Computed values

strained cells' levels (r2SCAN, without spin-orbit coupling) predicts that InAlSb₂ (I4̄2d) (temperature: 300, bands: hse06, carriers: holes, doping: 19) has a valence-band deformation potential of 1.6 eV.

strained cells' levels (r2SCAN, without spin-orbit coupling) predicts that scheelite-type barium tungstate (I4₁/a) has a valence-band deformation potential of 0.9 eV.

strained cells' levels (r2SCAN, without spin-orbit coupling) gives TaCoGe (F4̄3m) (temperature: 300, bands: hse06, carriers: holes, doping: 19) a valence-band deformation potential of 1.4 eV.